r²SCAN run on K2BaThO4 [P2/m] finished: mean Bader charge on potassium atoms = 0.81 e, mean Bader charge on barium atoms = 1.49 e, mean Bader charge on thorium atoms = 2.62 e, mean Bader charge on oxygen atoms = -1.43 e
r²SCAN run on Zr13Ti2 [P-1] finished: principal EFG component Vzz at the Ti site = -1.49 ×10²¹ V/m², ηQ(Ti) = 0.12, Ti quadrupolar coupling constant CQ (absolute value) = 8.92 MHz, Ti NQR frequency ν_NQR (highest line) = 1.91 MHz